Ag8Zn2Ga [C2/m]
functional: r2SCAN
unscreened plasma energy of free electrons: 7.56 eV
least unscreened plasma energy over polarisations: 7.09 eV
plasmonic quality −ε1/ε2 at 633 nm: 2.6
sunlight absorbed by an opaque piece: 16 %
daylight through a 10 nm film: 38 %
width of hyperbolic range: 0.00 eV